trigonal neodymium oxyselenide (Nd2O2Se) (P-3m1) by r2SCAN => phonon entropy at 50 K 11.5 J/(mol K), phonon entropy at 100 K 41.5 J/(mol K), phonon entropy at 200 K 97.0 J/(mol K), phonon entropy at 298 K 138.0 J/(mol K), phonon entropy at 600 K 219.5 J/(mol K), phonon entropy at 1000 K 281.5 J/(mol K)
SrNi3Si2 (P63/mmc) by r2SCAN => E above hull 27 meV atom⁻¹, E_coh 4.73 eV per atom, DOS at E_F 0.46 per eV per atom, Sommerfeld constant without mass enhancement 6.48 mJ/(mol K²), density 5.62 g/cm3
monoclinic Pt8Ga2Ge (C2/m) by r2SCAN => E above hull 72 meV atom⁻¹, E_coh 5.39 eV per atom, DOS at E_F 0.42 per eV per atom, Sommerfeld constant without mass enhancement 10.9 mJ/(mol K²), density 17.18 g/cm3, heat of formation with spin-orbit effects included -0.352 eV per atom
monoclinic TlCu2ZrF8 (C2/m) by r2SCAN => E above hull 119 meV atom⁻¹, E_coh 4.49 eV per atom, DOS at E_F 0.37 per eV per atom, Sommerfeld constant without mass enhancement 10.3 mJ/(mol K²), density 4.95 g/cm3, heat of formation with spin-orbit effects included -2.590 eV per atom
ZrTaW4 (F-43m) by r2SCAN => E above hull 78 meV atom⁻¹, E_coh 7.64 eV per atom, DOS at E_F 0.42 per eV per atom, Sommerfeld constant without mass enhancement 5.94 mJ/(mol K²), density 15.62 g/cm3, heat of formation with spin-orbit effects included -0.043 eV per atom
orthorhombic Nd3Mn4Sn4 (Immm) by r2SCAN => E above hull 0.0 meV atom⁻¹, DOS at E_F 0.52 per eV per atom, Sommerfeld constant without mass enhancement 13.6 mJ/(mol K²), density 7.16 g/cm3, total magnetic moment without the 4f contribution 0.00 μB per formula unit, heat of formation with spin-orbit effects included -0.540 eV per atom
tetragonal NbPd2Pt9 (P4/mmm) by r2SCAN => E above hull 32 meV atom⁻¹, E_coh 5.77 eV per atom, DOS at E_F 1.12 per eV per atom, Sommerfeld constant without mass enhancement 31.6 mJ/(mol K²), density 18.6 g/cm3, heat of formation with spin-orbit effects included -0.280 eV per atom
HfZr5N4 (C2/m) by PBEsol, harmonic, at constant volume => vibrational heat capacity at 298 K from PBEsol harmonic phonon calculations 204 J/(mol K)
trigonal RhIr2Si2 (P-3m1) by r2SCAN => E above hull 0.0 meV atom⁻¹, E_coh 6.56 eV per atom, DOS at E_F 0.20 per eV per atom, Sommerfeld constant without mass enhancement 2.30 mJ/(mol K²), density 12.91 g/cm3, heat of formation with spin-orbit effects included -0.731 eV per atom
cubic Fe9Rh7 (Pm-3m) by r2SCAN => E above hull 0.0 meV atom⁻¹, E_coh 5.23 eV per atom, DOS at E_F 0.61 per eV per atom, Sommerfeld constant without mass enhancement 23.0 mJ/(mol K²), density 9.59 g/cm3
orthorhombic MoPd2 (Cmcm) by PBEsol+DMFT => electronic specific-heat coefficient γ 4.572 mJ/(mol K²)
monoclinic Ag5AuSn (C2/c) by r2SCAN => E above hull 87 meV atom⁻¹, E_coh 2.96 eV per atom, DOS at E_F 0.29 per eV per atom, Sommerfeld constant without mass enhancement 4.69 mJ/(mol K²), density 10.82 g/cm3, heat of formation with spin-orbit effects included 0.051 eV per atom
tetragonal MgSc2Ru (P4/mmm) by PBEsol+DMFT => electronic specific-heat coefficient γ 4.724 mJ/(mol K²)
CuAl2-type Ta2Ni (I4/mcm) by PBEsol+DMFT => electronic specific-heat coefficient γ 7.839 mJ/(mol K²)
Heusler LaAu2In (Fm-3m) by r2SCAN => E above hull 21 meV atom⁻¹, E_coh 4.06 eV per atom, DOS at E_F 0.44 per eV per atom, Sommerfeld constant without mass enhancement 4.16 mJ/(mol K²), density 11.52 g/cm3, heat of formation with spin-orbit effects included -0.761 eV per atom
orthorhombic La5Y2Sc (Pbam) by r2SCAN => E_coh 3.94 eV per atom, DOS at E_F 1.13 per eV per atom, Sommerfeld constant without mass enhancement 21.28 mJ/(mol K²), density 5.38 g/cm3
Cs2MgU2S6 (C2/m) by r2SCAN+rVV10 => E above hull 26 meV atom⁻¹, E_coh 4.80 eV per atom, DOS at E_F 0.20 per eV per atom, Sommerfeld constant without mass enhancement 5.1 mJ/(mol K²), density 4.78 g/cm3, heat of formation with spin-orbit effects included -1.730 eV per atom
rocksalt scandium monocarbide by r2SCAN with the coupling to phonons => Sommerfeld constant γ from r2SCAN 5.08 mJ/(mol K²); vs measured: Sommerfeld coefficient = 6 mJ/(mol K²) (low-temperature specific heat)
monoclinic HgSn2Bi2 (C2/m) by r2SCAN+rVV10 => E above hull 85 meV atom⁻¹, E_coh 2.47 eV per atom, DOS at E_F 0.48 per eV per atom, Sommerfeld constant without mass enhancement 5.65 mJ/(mol K²), density 9.89 g/cm3, heat of formation with spin-orbit effects included 0.073 eV per atom
amorphous Si42Hf32Ge26 oxide by r2SCAN+rVV10 (remark: a learned potential made the glass; the cells have voids) => lattice vibrational entropy at 300 K 2.14 k_B per atom, zero-point energy per atom 85.8 meV atom⁻¹
orthorhombic Mn6O11F (Amm2) by r2SCAN+U => E above hull 26 meV atom⁻¹, DOS at E_F 0.14 per eV per atom, Sommerfeld constant without mass enhancement 5.8 mJ/(mol K²), density 5.08 g/cm3
tetragonal Rb2Mg5Tl3 (I4/mmm) by r2SCAN => E above hull 0.0 meV atom⁻¹, E_coh 1.73 eV per atom, DOS at E_F 0.51 per eV per atom, Sommerfeld constant without mass enhancement 12.0 mJ/(mol K²), density 4.86 g/cm3, heat of formation with spin-orbit effects included -0.134 eV per atom
monoclinic Sc2AlN3 (P2/m) by PET-OMAD-S (machine-learned potential) => minimum optical phonon frequency ω_min at the Γ point (imaginary modes negative) 157.5 cm⁻¹, average linear thermal expansion coefficient at 300 K 10.19 ppm/K, mean Gruneisen parameter ⟨γ⟩ (300 K) 2.177, C_p(300 K) 113.52 J/(mol K), 298.15 K entropy 92.46 J/(mol K)
SrMn2P2 (I4/mmm) by r2SCAN => heat capacity C_v at 50 K 31.5 J/(mol K), heat capacity C_v at 100 K 70.0 J/(mol K), heat capacity C_v at 200 K 104.0 J/(mol K), heat capacity C_v at 298 K 114.5 J/(mol K), heat capacity C_v at 600 K 122.0 J/(mol K), heat capacity C_v at 1000 K 123.5 J/(mol K)